{"compound": "Ge1 Ni1 O6 Y2", "space_group": "R-3", "method": "DFT-r2SCAN", "cell volume (hexagonal axes, 30 atoms) [Å³]": 326.9}
{"compound": "F1 N1 W1", "space_group": "Cm", "method": "DFT-r2SCAN", "conventional cell volume [Å³]": 1709, "number of formula units Z": 48, "volume per atom [Å³]": 11.87}
{"compound": "As4 Be1 Hg1 Sn2", "space_group": "I-42m", "method": "PET-MAD-S 1.6 (machine-learned potential)", "conventional cell volume [Å³]": 402.2, "number of atoms in the cell": 16}
{"compound": "F12 Sr2 Ta1 Y1", "space_group": "C222", "method": "PET-MAD-S 1.6 (machine-learned potential)", "volume of the unit cell [Å³]": 450.1, "number of atoms in the cell": 32}
{"compound": "Ir15 La16 O48 Sm1", "space_group": "P-1", "method": "r2SCANh", "volume of the unit cell [Å³]": 1026, "number of formula units Z": 1, "volume per atom [Å³]": 12.83}
{"compound": "Ca3 Hg4 Po1", "space_group": "R3m", "method": "DFT-r2SCAN", "volume of the conventional unit cell (hexagonal axes) [Å³]": 1361, "number of atoms in the cell": 48}
{"compound": "Hg1 Pt2 Te3", "space_group": "P-3m1", "method": "MACE-MPA-0 (machine-learned potential)", "volume of the unit cell [Å³]": 314.6, "number of atoms in the cell": 12}
{"compound": "Be3 S1 Te3 Zn1", "space_group": "Ima2", "method": "DFT-HSE06", "unit cell volume (Z = 4) [Å³]": 693.8}
{"compound": "Br5 Cu1 Pu1 Tl1", "space_group": "C2/c", "method": "r2SCAN+U", "unit cell volume [Å³]": 1104, "number of atoms in the cell": 32}
{"compound": "C10H10Cl4N2Zn", "space_group": "P2_1/c", "method": "HSE06+D3(BJ)", "remark": "doubtful: the cell isn't fully relaxed", "cell volume [Å³]": 1333, "number of formula units Z": 4}
{"compound": "In36 Re1 Se18 Te17", "space_group": "P3m1", "method": "r2SCAN+rVV10", "conventional cell volume (72 atoms) [Å³]": 2279, "volume per atom [Å³]": 31.65}
{"compound": "Ba1 Ga1 Pd2", "space_group": "R-3m", "method": "PET-OMat-S (machine-learned potential)", "unit cell volume (hexagonal axes) [Å³]": 292.8, "number of formula units Z": 3}
{"compound": "Nb2O5", "space_group": "I4/mmm", "method": "DFT-PBE", "volume of the unit cell [Å³]": 270.7, "number of atoms in the cell": 14}
{"compound": "Cu3Al5", "space_group": "C2/m", "method": "DFT-PBEsol", "cell volume (16 atoms) [Å³]": 225.4, "volume per atom [Å³]": 14.09}
{"compound": "Sn2P2S6", "space_group": "P21/c", "method": "r2SCAN+rVV10", "cell volume [Å³]": 499.6, "number of formula units Z": 2}
{"compound": "Ga2 Li1 Mn1 O5", "space_group": "C2/m", "method": "r2SCAN+U", "volume of the unit cell [Å³]": 359.6, "number of formula units Z": 4}